Calculated properties

| compound | space group | case | functional | result |
|---|---|---|---|---|
| Ag2NpSe3 | P31m, #157 | - | r2SCAN+rVV10 shifted to the HSE06 gap | long-wavelength index of refraction 2.86; optical permittivity ε_opt 8.17; 589 nm refractive index 3.38; Δn(λ → ∞) 0.146; optical anisotropy Δn (589 nm) 0.502; direct optical absorption onset E_onset at 1 μm⁻¹ 1.71 eV |
| C14H14Cl2N2O4Pt | C2/c, #15 | at 1.5 GPa | DD-r2SCANH | computed lowest direct bandgap 4.877 eV |
| Co2Ni2Rh | C2/m | - | DFT (r2SCAN) | stiffness coefficient c11 351 GPa; stiffness coefficient c12 191 GPa; stiffness coefficient c13 137 GPa; stiffness coefficient c22 304 GPa; stiffness coefficient c23 181 GPa; stiffness coefficient c33 363 GPa |
| CaCu4Si3 | P4/mmm | - | DFT (r2SCAN) | average Bader volume of Ca 12.7 Å3; average Bader volume of Cu 14.2 Å3; average Bader volume of Si 17.2 Å3 |